Calculated properties

formula & symmetry & method & remark & result \\
\hline
Cu3VTeS3 & R3m & r²SCAN & signs depend on the cell's orientation & electronic contribution to the Pockels coefficient r13 1.29 pm/V; electronic contribution to the Pockels coefficient r33 0.76 pm/V; electronic contribution to the Pockels coefficient r51 1.24 pm/V; electronic contribution to the Pockels coefficient r22 0.25 pm/V \\
HfZrSi2O8 & I-4m2 & r²SCAN & signs depend on the cell's orientation & electronic contribution to the Pockels coefficient r51 0.01 pm/V; electronic contribution to the Pockels coefficient r13 0.02 pm/V \\